Simulation summary

Ag3Ge (Pm-3m); DFT-LDA; lowest optical phonon frequency at Γ (imaginary shown as negative): 89.55 cm^-1; mean linear expansion coefficient α at 300 K: 19.12 ×10⁻⁶ K⁻¹; macroscopic Grüneisen parameter at 300 K: 2.817; isobaric heat capacity at 300 K: 103.04 J/(mol K); entropy (298.15 K): 177.04 J/(mol K)
A15 tungsten (W); r2SCAN meta-GGA; ΔE_hull: 111 meV per atom; cohesive energy of the solid: 7.86 eV atom⁻¹; electronic DOS g(EF): 0.30 per eV per atom; unenhanced Sommerfeld coefficient γ: 0.71 mJ/(mol K²); volumetric mass density: 18.92 g/cm3; formation enthalpy with spin-orbit coupling: 0.103 eV atom⁻¹ [lab value: density 19.1 g/cm³ (β (A15, Cr3Si type), pycnometric); W (Im-3m): cohesive energy 8.8 eV per atom (sublimation energy); W (bcc, Im-3m): Sommerfeld coefficient 0.9 mJ/(mol K²)]
NiMoO4 (nickel molybdate) (Cmcm, orthorhombic); r2SCAN+U; phonon entropy Sph(50 K): 6.6 J/(mol K); phonon entropy Sph(100 K): 27.6 J/(mol K); phonon entropy Sph(200 K): 75.6 J/(mol K); phonon entropy Sph(298 K): 115.8 J/(mol K); phonon entropy Sph(600 K): 202.8 J/(mol K); phonon entropy Sph(1000 K): 274.8 J/(mol K) [lab value: NiMoO4 (C2/m): standard entropy 29.5 cal/(mol K) (298 K)]
In2BiTe (indium bismuth telluride) (P4/mmm, tetragonal), temperature: 300; self-consistent phonons (a learned potential corrected by r2SCAN, on DFT's structure as the potential relaxed it when warm); vibrational entropy at 300 K by SCPH in a potential corrected to r2SCAN: 210.8 J/(mol K); temperature above which the structure is dynamically stable by SCPH with a machine-learning potential corrected to r2SCAN: 0.0 K; anharmonicity measure σ^A at 300 K without zero-point motion (SCPH, r2SCAN-corrected potential): 0.38
Ti2O (Pnnm); r2SCAN meta-GGA; ΔE_hull: 0.0 meV per atom; cohesive energy of the solid: 6.06 eV atom⁻¹; electronic DOS g(EF): 0.36 per eV per atom; unenhanced Sommerfeld coefficient γ: 2.58 mJ/(mol K²); volumetric mass density: 5.12 g/cm3 [lab value: Ti2O (hexagonal, P-3m1): density 5 g/cm³ (X-ray density)]
VRh2Ga (Fm-3m); PBEsol+DMFT; Sommerfeld parameter γ: 33.088 mJ/(mol K²)
HfPdP (hafnium palladium phosphide) (P-62m, hexagonal); r2SCAN meta-GGA; ΔE_hull: 92 meV per atom; cohesive energy of the solid: 5.64 eV atom⁻¹; electronic DOS g(EF): 0.51 per eV per atom; unenhanced Sommerfeld coefficient γ: 3.57 mJ/(mol K²); volumetric mass density: 11.13 g/cm3; formation enthalpy with spin-orbit coupling: -1.018 eV atom⁻¹
BaTa2As2 (barium tantalum arsenide) (I4/mmm, tetragonal); r2SCAN meta-GGA; ΔE_hull: 45 meV per atom; cohesive energy of the solid: 5.52 eV atom⁻¹; electronic DOS g(EF): 0.42 per eV per atom; unenhanced Sommerfeld coefficient γ: 4.95 mJ/(mol K²); volumetric mass density: 9.22 g/cm3; formation enthalpy with spin-orbit coupling: -0.781 eV atom⁻¹